Computed values

NaNiO2 (C2/c) was studied in r²SCAN+U (remark: the magnetic order is undecided), where its magnetic moment equals 0.2 μB/atom.
Within r2SCAN meta-GGA, spinel Zr2MgS4 is found to have a magnetic moment of 0.0 μB/atom.